First-principles data

Se vacancy in AsSe2 in C2 (site 4c at 0.03 0.28 0.93, in the growth that favours it most) was studied in r2SCAN+rVV10 with HSE06 band edges (remark: further charges may be stable; From another starting structure this defect rearranged the whole cell, so a lower form exists, its energies are upper limits, and its levels may be wrong), where its formation energy with the Fermi level at midgap equals 0.64 eV.
A Si antisite on the Se site in Ag2CaSe4Si in I222, No. 23 (in the growth that favours it most) was studied in r2SCAN+rVV10 with HSE06 band edges (remark: further charges may be stable), where its formation energy with the Fermi level at midgap equals 2.13 eV.